DFT results

With DFT-LDA, we obtain for Si5C3 [P-43m] a volume of the unit cell (8 atoms) of 97.17 Å³.

Calculations on Ti3CN2 [P-3m1] with DFT (PBE) yield a volume of the conventional unit cell (Z = 1) of 58.73 Å³.

With r2SCAN+SOC, we obtain for Sr2AuAl [Amm2] a unit-cell volume of 252.2 Å³ and a number of formula units Z of 2.

With DFT (PBEsol), we obtain for CaY2Te3 [Immm] a unit cell volume (12 atoms) of 345.6 Å³ and a volume per atom of 28.80 Å³.

With r2SCAN meta-GGA, we obtain for Ti10CoSnSb4 [I422] a conventional cell volume (32 atoms) of 572.2 Å³.

With HSE06 hybrid DFT, we obtain for YbCd2Sb2 [P-3m1] a unit-cell volume (Z = 1) of 145.5 Å³.

Calculations on KLiGeF6 [P312] with r2SCAN+rVV10 yield a unit cell volume of 126.0 Å³ and a number of atoms in the cell of 9.

Calculations on WO3 [R-3m] with DFT (PBEsol) yield a cell volume (hexagonal axes) of 165.7 Å³ and a number of atoms in the cell of 12.

Calculations on MoB2 [P63/mmc] with DFT (PBE) yield a cell volume V of 110.1 Å³ and a number of atoms in the cell of 12.

Calculations on rock-salt SrS with DFT (PBEsol) yield a unit cell volume of 212.6 Å³ and a number of atoms in the cell of 8.

Calculations on Tl3ReClF6 [P4/mbm] with r2SCAN meta-GGA yield a cell volume V (Z = 2) of 439.1 Å³ and a volume per atom of 19.96 Å³.

With EAM (force field), we obtain for TiPtAl [P63/mmc] a conventional cell volume (6 atoms) of 99.11 Å³.

With DFT (PBE), we obtain for Cu2InGaO4 [P-6m2] a conventional cell volume of 204.8 Å³ and a number of formula units Z of 2.

With DFT (PBE), we obtain for GaCrSe3 [C2/m] a cell volume V of 446.2 Å³, a number of atoms in the cell of 20 and a volume per atom of 22.31 Å³.

With PET-MAD-S 1.6 (machine-learned potential), we obtain for Rb2CuBr7 [I4/mmm] a volume of the conventional unit cell (20 atoms) of 682.8 Å³ and a volume per atom of 34.14 Å³.

With HISS, we obtain for SrLaIr4Ge4 [Cmmm] a unit cell volume of 368.6 Å³ and a number of atoms in the cell of 20.